DFT results

crystal & space group & functional & remark & result \\
\hline
monoclinic FeNiSi$_2$O$_6$ & C2/c & PBE+U & other calculations of this phase find no net moment & total spin moment 6.0 μB per formula unit \\
trigonal GdLaO$_3$ & P3m1 & PBE0 & other calculations of this phase find no net moment & total magnetic moment 7.0 μB per formula unit \\
monoclinic ZnIn$_2$P$_2$ & Cm & r²SCAN+rVV10 & - & net moment 0.00 μB/formula unit \\
monoclinic NbWO$_5$ & P2/m & r²SCAN+U & - & magnetic moment per formula unit 0.00 μB \\
triclinic KCrSbAsS$_7$ & P1 & r²SCAN & another spin order may be lower & net moment per formula unit 3.00 μB \\
trigonal RuNi$_3$Co$_2$ & P3m1 & GAM & another spin order may be lower & magnetic moment 5.71 μB/formula unit \\
cubic CsMoIn$_2$F$_6$ & Fm-3m & r²SCAN & another spin order may be lower & net moment per formula unit 3.0 μB \\
Sc2Ga2Hf5O16 & C2/m & r²SCAN0 & - & total magnetic moment per formula unit 0.00 μB \\
orthorhombic Sr$_2$Zn$_2$GaSi & Fmmm & r²SCAN+rVV10 & - & magnetic moment 0.00 μB/formula unit \\
hexagonal CoCd & P-6m2 & optB86b-vdW & another spin order may be lower & net magnetic moment 1.43 μB per formula unit \\
orthorhombic La$_4$IrTe$_3$ & Cmmm & r²SCAN+rVV10 & - & magnetic moment 0.00 μB/formula unit \\
ZrTi3O8 & Pc & HSE & - & net magnetisation 0.00 μB per formula unit \\
tetragonal LiNi$_4$O$_4$F & P4/nmm & r²SCAN+U & - & net moment per formula unit 0.00 μB \\
monoclinic Al$_4$(P$_2$S$_6$)$_3$ & C2 & r²SCAN+rVV10 & - & magnetic moment 0.00 μB per formula unit \\
Mg2ZrTiN4 & P2/m & r²SCAN+rVV10 & - & net moment 0.00 μB/formula unit \\
TiNbV2Pd12 & I4/mmm & r²SCAN & another spin order may be lower & magnetic moment 3.80 μB/formula unit \\